crystal, symmetry, method, net moment per formula unit [μB]
scandium zirconium antimonide ScZr2Sb, "Cmcm, #63", DFT (r2SCAN), 0.00
Ni3In7, Im-3m, DFT (r2SCAN), 0.00